First-principles data

Q: What does DFT (r2SCAN) give for ScBe₂ [Fd3̄m]?
A: The cell volume is 309.1 Å³ and the number of atoms in the cell is 24.

Q: What does r2SCAN+U give for AuCr3O8 [C2/m]?
A: The cell volume (24 atoms) is 367.2 Å³.

Q: What does DFT (PBEsol) give for Ti₂Pt₃ [Cmcm]?
A: The cell volume is 305.6 Å³ and the number of formula units Z is 4.

Q: What does r2SCAN+rVV10 give for Mg₂Sb₃(BF₄)₄F₉ [P1]?
A: The cell volume is 428.7 Å³, the number of atoms in the cell is 34 and the volume per atom is 12.61 Å³.

Task: estimate the DFT (PBEsol) result for cubic CdF₂.
Answer: cell volume 157.1 Å³ and number of atoms in the cell 12

Task: estimate the DFT (PBEsol) result for Na₂SiGeH₆ [Pm].
Answer: cell volume 127.8 Å³ and number of formula units Z 1

Q: What does DFT (PBEsol) give for CsCl-type LaHg [Pm-3m]?
A: The cell volume is 56.68 Å³, the number of atoms in the cell is 2 and the volume per atom is 28.34 Å³.

Task: estimate the DFT (PBEsol) result for RuBiAs [P2₁/c].
Answer: cell volume (Z = 4) 249.4 Å³ and volume per atom 20.78 Å³

Q: What does DFT (PBEsol) give for AuCd₃ [Pm3̄m]?
A: The cell volume is 76.65 Å³, the number of atoms in the cell is 4 and the volume per atom is 19.16 Å³.

Q: What does DFT (r2SCAN) give for NiZnTe [P4/nmm]?
A: The cell volume is 104.2 Å³, the number of atoms in the cell is 6 and the volume per atom is 17.37 Å³.

Task: estimate the DFT (PBEsol) result for V₃Sn₅Ge [C2].
Answer: cell volume 329.6 Å³ and number of atoms in the cell 18

Q: What does r2SCAN+rVV10 give for LaOs₄Sb₁₂ [Im3̄]?
A: The cell volume (Z = 2) is 812.6 Å³.

Task: estimate the SevenNet-0 (machine-learned potential) result for MgTa₂O₆ [Cmmm].
Answer: cell volume 424.3 Å³ and number of formula units Z 4

Task: estimate the rev-vdW-DF2 result for SrSn₃O₄ [Cm].
Answer: cell volume 285.5 Å³, number of atoms in the cell 16 and volume per atom 17.84 Å³

Q: What does PBEsol+D3 give for ZnInAsSe [R3m]?
A: The cell volume (hexagonal axes, Z = 3) is 303.7 Å³.

Task: estimate the GFN1-xTB (tight binding) result for GeSi₂ [Cm].
Answer: cell volume (24 atoms) 586.2 Å³

Q: What does DFT (PBEsol) give for ordered Cs₁.₅Na₀.₅S [P4̄m2]?
A: The cell volume is 233.6 Å³ and the number of atoms in the cell is 6.

Q: What does DFT-LDA give for CaB₂F₈ [P3̄m1]?
A: The cell volume is 115.9 Å³ and the number of atoms in the cell is 11.

Q: What does hybrid DFT (HSE06) give for Y₂ScInN₄ [Pmm2]?
A: The cell volume is 212.6 Å³ and the number of atoms in the cell is 16.

Task: estimate the SevenNet-0 (machine-learned potential) result for Ca₄ZnCdAs₄ [Cm].
Answer: cell volume 503.5 Å³ and number of formula units Z 2

Task: estimate the DFT (PBEsol) result for Ag₂NiGeTe₄ [I4̄2m].
Answer: cell volume 366.4 Å³ and number of atoms in the cell 16

Task: estimate the PET-OMAD-S+D3(BJ) (machine-learned potential) result for Tl2Al2SSe3 [P3m1].
Answer: cell volume 197.3 Å³, number of formula units Z 1 and volume per atom 24.66 Å³

Task: estimate the r2SCAN+rVV10 result for Rb2NaCuS2 [Ibam].
Answer: cell volume (24 atoms) 627.4 Å³

Task: estimate the r2SCAN+SOC result for NaCl-type SnSe.
Answer: cell volume 217.4 Å³ and number of atoms in the cell 8

Q: What does DFT (PBE) give for Bi₂AlGaO₆ [R3]?
A: The cell volume (hexagonal axes) is 360.9 Å³ and the number of formula units Z is 3.

Q: What does DFT (r2SCAN) give for YMgAu₄ [F4̄3m]?
A: The cell volume is 478.6 Å³ and the number of formula units Z is 4.

Q: What does DFT (PBEsol) give for LiCu₁₂Al₁₆ [I4̄3m]?
A: The cell volume is 792.3 Å³ and the number of formula units Z is 2.

Task: estimate the DFT (r2SCAN) result for Cs₂AgTeCl [P6̄m2].
Answer: cell volume (5 atoms) 199.2 Å³ and volume per atom 39.85 Å³

Task: estimate the DFT (r2SCAN) result for ZrNi₂Zn₃ [P6/mmm].
Answer: cell volume (6 atoms) 83.90 Å³

Task: estimate the DFT (PBEsol) result for Nb₂AuC [P6₃/mmc].
Answer: cell volume 116.9 Å³ and number of atoms in the cell 8

Task: estimate the rev-vdW-DF2 result for CsRbMg2Cl6 [Fm-3m].
Answer: cell volume (40 atoms) 1044 Å³

Task: estimate the r2SCAN+rVV10 result for MgGa2Te4 [P-42m].
Answer: cell volume 222.7 Å³, number of atoms in the cell 7 and volume per atom 31.81 Å³